DFT results

## cubic K2SiF6 in Fm-3m
SevenNet-0 (machine-learned potential) results
cell volume (Z = 4): 565.3 Å³
volume per atom: 15.70 Å³